Simulation summary

Task: estimate the r2SCAN with HSE06 band edges result for F on O's site in CaWO4 (I41/a) (remark: further charges may be stable).
Answer: (+/0) CTL above the VBM 4.14 eV and (+/0) CTL below the CBM 1.55 eV

Q: What does HSE give for Mg vacancy in BaMgTe2 (Pnma) (remark: further charges may be stable)?
A: The (2+/0) CTL above the VBM is 0.01 eV, the (2+/0) CTL below the CBM is 1.94 eV, the (0/2−) CTL above the VBM is 0.50 eV and the (0/2−) CTL below the CBM is 1.45 eV.

Task: estimate the HSE result for a Se monovacancy (VSe) in monoclinic BaSb₂Se₄ (P2₁/c) (4e Wyckoff site, (x, y, z) = (0.23, 0.16, 0.57)) (remark: further charges may be stable).
Answer: (2+/0) CTL above the VBM 0.70 eV and (2+/0) CTL below the CBM 0.95 eV

Q: What does r²SCAN give for the Sn–Ba complex (SnHf–BaHf) in monoclinic HfO₂ (P2₁/c) (remark: the host may rearrange around Ba_Hf–Sn_Hf(+1); a lower state of Ba_Hf–Sn_Hf(+1) may be missing; the host may rearrange around Ba_Hf–Sn_Hf(0))?
A: The (+/0) CTL above the VBM is 0.11 eV.

Q: What does r2SCAN with HSE06 band edges give for Al on Mg's site in Mg2Si2As3P (C2)?
A: The (+/0) CTL above the VBM is 1.79 eV and the (+/0) CTL below the CBM is 0.04 eV.

Task: estimate the HSE result for a N-on-Al antisite defect (NAl) in monoclinic InAl₇N₈ (Cm) (Wyckoff 4b, (x, y, z) = (0.34, 0.25, 0.18)) (remark: further charges may be stable).
Answer: (−/2−) CTL above the VBM 3.96 eV and (−/2−) CTL below the CBM 0.59 eV

Task: estimate the DD-RSH-CAM result for O vacancy in BaSm2PtO5 (P4/mbm) (site 2b at 0 0 0.5) (remark: further charges may be stable; 4f levels left out).
Answer: (2+/0) CTL above the VBM 2.55 eV and (2+/0) CTL below the CBM 2.30 eV

Task: estimate the HSE result for a native Se interstitial (Seᵢ) in 2H-MoSeS.
Answer: (0/2−) CTL above the VBM 1.33 eV and (0/2−) CTL below the CBM 0.03 eV

Task: estimate the HSE result for an interstitial H atom (Hᵢ) in hexagonal LiBaAs (P6̄m2).
Answer: (+/−) CTL above the VBM 0.26 eV and (+/−) CTL below the CBM 0.97 eV

Q: What does HSE give for a Ge monovacancy (VGe) in argutite (GeO₂) (remark: v_Ge can rearrange into a lower defect)?
A: The (2−/3−) CTL above the VBM is 1.83 eV and the (2−/3−) CTL below the CBM is 1.91 eV.

Task: estimate the HSE result for the F–F complex (Fᵢ–F_C) in 4H-SiC (remark: at or just beyond a band edge in HSE06).
Answer: (0/−) CTL above the VBM 3.20 eV and (0/−) CTL below the CBM -0.06 eV

Q: What does r2SCAN with HSE06 band edges give for a Br monovacancy (VBr) in orthorhombic Ba(OH)Br (Pnma)?
A: The (+/0) CTL above the VBM is 4.52 eV, the (+/0) CTL below the CBM is 1.23 eV, the (0/−) CTL above the VBM is 5.40 eV and the (0/−) CTL below the CBM is 0.35 eV.